Calculations on Th(111) (Fm3̄m) on HfTe₂(0001) (P3̄m1) with r2SCAN+rVV10 yield an ideal work of separation of 1.24 J m⁻², a minimum distance across the interface d_min of 3.19 Å and a contact potential of -1.26 eV.

With r2SCAN+rVV10, we obtain for BaSe(100) (Fm3̄m) on Ba₂ZnAs₂(010) (Ibam) an ideal work of separation of 0.841 J m⁻², a minimum distance across the interface d_min of 3.24 Å and an interface dipole (ID) of 0.236 eV.

With r2SCAN+rVV10, we obtain for FeNi₃(100) (Pm3̄m) on YSi₂(101̄0) (P6/mmm) an ideal work of separation of 4.01 J m⁻², a minimum distance across the interface d_min of 2.16 Å and a contact potential of 0.16 eV.

Calculations on Na(110) (Im3̄m) on LuPd(110) (Pm3̄m) with r2SCAN+rVV10 yield an ideal work of separation of 1.02 J m⁻², a minimum distance across the interface d_min of 2.89 Å and a contact potential of -0.539 eV.

Calculations on Al(100) (Fm3̄m) on Cs₂S₃(110) (Cmc2₁) with r2SCAN+rVV10 (remark: this method failed a lab check: work of separation) yield an ideal work of separation of 0.572 J m⁻².

Calculations on Cr₃Si(110) (Pm3̄n) on ZnS(110) (F4̄3m) with r2SCAN+rVV10 (remark: this method failed a lab check: work of separation) yield an ideal work of separation of 2.35 J m⁻².

Calculations on Im-3m Mo(110) on P63/mmc Er(0001) with r2SCAN+rVV10 yield an ideal work of separation of 3.66 J m⁻², a minimum distance across the interface d_min of 2.78 Å and a contact potential of 1.32 eV.

With r2SCAN+rVV10, we obtain for Pm-3m LaCd(111) on P63mc AlN(11-20) (remark: this method failed a lab check: work of separation) an ideal work of separation of 1.90 J m⁻².